Calculated properties

* Co$_{2}$GaMg$_{3}$ [Fd$\bar{3}$m]: r2SCAN+SOC orbital magnetic moment of cobalt with spins along [1 $\bar{1}$ 1] 0.073 μB, orbital magnetic moment of cobalt with spins along [110] 0.078 μB
* IrMn$_{2}$Ru [P4/mmm]: r2SCAN+SOC orbital moment of Mn for c-axis magnetisation 0.030 μB, Mn orbital magnetic moment (spin quantization axis along a) 0.045 μB
* Al$_{2}$FeHf$_{6}$ [P$\bar{6}$2m]: r2SCAN+SOC orbital moment of Fe for c-axis magnetisation 0.030 μB, orbital magnetic moment of iron with spins along [210] 0.024 μB
* F$_{8}$Hg$_{2}$In [C2/m]: r2SCAN+SOC orbital moment μ$_{L}$ of Hg for spins parallel to [−0.45 0 1] 0.027 μB, orbital moment μ$_{L}$ of Hg for spins parallel to [0.59 0 1] 0.074 μB
* Co$_{4}$MnSi$_{2}$V [R$\bar{3}$m]: r2SCAN+SOC orbital moment of V for c-axis magnetisation 0.006 μB
* HfNbNi$_{2}$Si$_{4}$ [P4mm]: r2SCAN+SOC orbital moment of Ni for c-axis magnetisation 0.031 μB, Nb orbital magnetic moment (spin quantization axis along a) -0.001 μB, Ni orbital magnetic moment (spin quantization axis along a) 0.020 μB
* MnNi$_{2}$V [P4/mmm]: r2SCAN+SOC orbital moment of V for c-axis magnetisation -0.018 μB, orbital moment of Ni for c-axis magnetisation 0.019 μB, V orbital magnetic moment (spin quantization axis along a) -0.010 μB, Ni orbital magnetic moment (spin quantization axis along a) 0.019 μB
* AlCr$_{3}$V [Cm]: r2SCAN+SOC orbital moment μ$_{L}$ of V for b-axis magnetisation -0.020 μB
* Ta2CrB6 [P6/mmm]: r2SCAN+SOC orbital moment of Ta for c-axis magnetisation 0.002 μB, Ta orbital magnetic moment (spin quantization axis along a) 0.003 μB
* CoFeScZr [P4mm]: r2SCAN+SOC orbital moment of Zr for c-axis magnetisation -0.003 μB, orbital moment of Co for c-axis magnetisation 0.043 μB, Zr orbital magnetic moment (spin quantization axis along a) -0.002 μB, Co orbital magnetic moment (spin quantization axis along a) 0.043 μB
* tolbachite (copper dichloride): r2SCAN+SOC orbital moment μ$_{L}$ of Cu for spins parallel to [0.07 1 0.07] 0.022 μB, orbital moment μ$_{L}$ of Cu for spins parallel to [0.96 −0.30 1] 0.022 μB
* MnP$_{2}$RuSr [I$\bar{4}$m2]: r2SCAN+SOC orbital moment μ$_{L}$ of Ru for spins parallel to [0.04 0 1] 0.000 μB, orbital moment μ$_{L}$ of Ru for b-axis magnetisation 0.003 μB